First-principles data

| Compound | Space group | Method | Result |
|---|---|---|---|
| Hf3S2Se4TaTe2 | P3m1 | vdW-DF2 | density of states within about 0.4 eV of the Fermi level 0.474 states/eV per atom |
| Br10Cu3Tl4 | I4/mmm | r²SCAN+rVV10 | nearest neighbours (Cu–Br) 2.51 Å; nearest neighbours (Tl–Br) 3.22 Å |